r2SCAN meta-GGA predicts that Cs2B6H6 (Fm-3m) has a gap slope with pressure of -94.9 meV/GPa, a calculated gap slope with log volume of 1.31 eV, a calculated least direct gap slope with log volume of 0.56 eV and a hydrostatic bulk modulus of 13.8 GPa. HSE06 hybrid DFT gives rock-salt lanthanum phosphide an energy of formation of -1.8 eV per atom. In experiments on LaP (Fm-3m), the formation enthalpy is -72.2 kcal/mol (NaCl type). r2SCAN meta-GGA predicts that BaSn3O4 (P-62c) has an electronic permittivity by r2SCAN of 5.50. SevenNet-0+D3(BJ) (machine-learned potential) gives a 2D sheet of Y2GeCl2 (R-3m) (3 layers) a cleavage energy of 0.3 J/m². r²SCAN+rVV10 gives Sr2Si2Se5 (P21/c) an energy above hull of 0.0 meV/atom, a cohesive energy of 4.36 eV/atom and a density of 4.49 g/cm³. HSE06 hybrid DFT gives LiBi2NbO6 (P21/c) a calculated smallest direct gap of 3.435 eV and a hole mass (harmonic mean over directions) of 0.842 m_e. r²SCAN+rVV10 gives K2Hg3Ge2S8 (C2) a nearest neighbours (Ge–S) of 2.17 Å, a nearest neighbours (Hg–S) of 2.36 Å and a nearest neighbours (K–S) of 3.21 Å. PET-MAD-S 1.6 (machine-learned potential) gives AgHg2InSe4 (I-42m) (-3% biaxial strain in the (001) plane, other dimensions held) (remark: without LO-TO splitting) a top optical phonon of 215 cm⁻¹.